DFT results

## AgAlGeSe4 [I-4]
r2SCAN+rVV10 results
shortest Ge–Se bond length: 2.37 Å
shortest Al–Se bond length: 2.41 Å
shortest Ag–Se bond length: 2.64 Å

## Ca3La2Ge4 [P21/c]
r²SCAN results
nearest-neighbour spacing d(Ge–Ge): 2.58 Å
shortest Ca–Ge bond length: 3.00 Å
shortest La–Ge bond length: 3.16 Å

## CsCOF3 (cesium trifluoromethoxide) [P21/c]
r²SCAN results
shortest C–O bond length: 1.22 Å
shortest C–F bond length: 1.40 Å
shortest Cs–O bond length: 3.06 Å

## terbium yttrium sulfide TbY3S6 [P21/m]
r²SCAN results
shortest Y–S bond length: 2.66 Å
shortest Tb–S bond length: 2.81 Å

## Rh2CuAl [Fm-3m]
r²SCAN results
shortest Rh–Al bond length: 2.56 Å
shortest Rh–Cu bond length: 2.56 Å

## rubidium scandium tin iodide RbScSnI6 [P312]
r2SCAN+rVV10 results
shortest Sc–I bond length: 2.90 Å
shortest Sn–I bond length: 3.15 Å
shortest Rb–I bond length: 3.57 Å

## orthorhombic lithium thiogallate
r²SCAN results
shortest Ga–S bond length: 2.27 Å
shortest Li–S bond length: 2.42 Å

## Zr-Rh-Ir compound Zr4RhIr2 [R-3m]
r²SCAN results
shortest Zr–Ir bond length: 2.77 Å
shortest Zr–Rh bond length: 2.84 Å